First-principles data

We ran r2SCAN meta-GGA on Zn3Ta6N4 (zinc tantalum nitride) in R-3m, no. 166 and found that its M_tot per f.u. is 0.00 Bohr magnetons.

We ran r2SCAN+U+rVV10 on MnZrI6 (manganese zirconium iodide) in P-31c, no. 163 and found that its M_tot per f.u. is 0.00 Bohr magnetons.

We ran HSE06 hybrid DFT on TiBiFe2O6 (titanium bismuth iron oxide) in R3, no. 146 (remark: another spin order may be lower) and found that its magnetic moment is 1.0 μB/formula unit.

When MnPd intermetallic in Pm-3m, no. 221 is calculated with DFT (PBEsol) (remark: not the ground state), the net magnetic moment is 4.44 μB/formula unit.

When RbCaI3 (rubidium calcium iodide) in Pnma, no. 62 is calculated with r2SCAN+rVV10, the net magnetic moment is 0.00 μB/formula unit.

We ran r2SCAN meta-GGA on K3Fe2Co4As6 (potassium iron cobalt arsenide) in C2/m, no. 12 and found that its magnetic moment is 0.00 μB/formula unit.

We ran r2SCAN meta-GGA on Mn5Ru3 intermetallic in Cmmm, no. 65 and found that its magnetic moment is 3.34 μB/formula unit.

When CaPt intermetallic in Cmcm, no. 63 is calculated with r2SCAN meta-GGA, the net magnetic moment is 0.00 μB/formula unit.

When Ba2PtCu in Amm2 is calculated with r2SCAN+rVV10, the net magnetic moment is 0.00 μB per formula unit.

We ran r2SCAN+rVV10 on TlPrHg2Te4 (thallium praseodymium mercury telluride) in P-3m1, no. 164 (remark: 4f moments left out) and found that its total magnetic moment is 0.00 μB per formula unit.

We ran r2SCAN meta-GGA on Ta4SbSe in Cmmm, no. 65 and found that its total magnetic moment per formula unit is 0.00 μB.

We ran r2SCAN meta-GGA on Sc2Ni2Sn intermetallic in P4/mbm, no. 127 and found that its net magnetic moment is 0.00 μB per formula unit.

We ran DFT (PBEsol) on K2PdO2 in Immm and found that its net magnetic moment is 0.00 μB/formula unit.

We ran r2SCAN meta-GGA on lithium hexafluorosilicate in P-31m, no. 162 and found that its magnetic moment is 0.00 μB/formula unit.

We ran r2SCAN+rVV10 on RbKBa3Hf2O5ClF5 in P4/nmm, no. 129 and found that its magnetic moment is 0.00 μB/formula unit.

We ran r2SCAN+rVV10 on AgYTe2 (silver yttrium telluride) in P3m1, no. 156 and found that its magnetic moment is 0.00 μB per formula unit.

When SrMg6Cd2 intermetallic in P4/mmm, no. 123 is calculated with r2SCAN meta-GGA, the magnetic moment is 0.00 μB per formula unit.

When Na2InNpO6 (sodium indium neptunium oxide) in P2_1/c, no. 14 is calculated with r2SCAN meta-GGA, the total spin moment per formula unit is 0.00 μB.

When U2NBiTe2 in P-4m2, no. 115 is calculated with SOGGA (remark: another spin order may be lower), the magnetic moment is 4.76 μB per formula unit.

When Sr3CoSb2O9 in Immm is calculated with r2SCAN meta-GGA, the total spin moment per formula unit is 0.00 μB.

When Co(ClO2)(ClO4)Cl in P-1, no. 2 is calculated with r2SCAN+U (remark: the magnetic order is undecided), the magnetic moment per formula unit is 1.0 μB.

We ran r2SCAN meta-GGA on KAl2F7 (potassium aluminum fluoride) in I4/mmm, no. 139 and found that its net magnetic moment is 0.00 μB per formula unit.

We ran WC on PrPt5 in P6/mmm (remark: other calculations of this phase find no net moment) and found that its magnetic moment is 1.83 μB per formula unit.

When MnCoTi2O6 (manganese cobalt titanium oxide) in R3, no. 146 is calculated with DFT (PBE) (remark: another spin order may be lower), the M_tot per f.u. is 2.00 Bohr magnetons.

When CuCoPtPd intermetallic in Pmmm, no. 47 is calculated with r2SCAN meta-GGA (remark: another spin order may be lower), the net magnetic moment is 2.77 μB per formula unit.

We ran HISS on Co2Cu2Ni3 intermetallic in Cm, no. 8 (remark: another spin order may be lower) and found that its total spin moment per formula unit is 6.64 μB.

When WV3S6Te2 in P3m1, no. 156 is calculated with DFT (PBEsol) (remark: another spin order may be lower), the net magnetic moment is 2.37 μB per formula unit.

When SrW2P2 in I4/mmm is calculated with DFT (PBE), the magnetic moment is 0.00 μB per formula unit.

We ran r2SCAN+rVV10 on Cr2OSBr2 in Pmm2, no. 25 (remark: another spin order may be lower) and found that its magnetic moment is 6.0 μB/formula unit.

When LaIr2Ga2 intermetallic in P4/nmm, no. 129 is calculated with DFT-LDA, the magnetic moment per formula unit is 0.00 μB.

We ran r2SCAN+U on Pb4Bi3Fe2Cr3O16 in C2, no. 5 and found that its M_tot per f.u. is 0.00 Bohr magnetons.

When CdI2-type vanadium ditelluride is calculated with DFT-LDA (remark: other calculations of this phase find no net moment), the total spin moment per formula unit is 0.79 μB.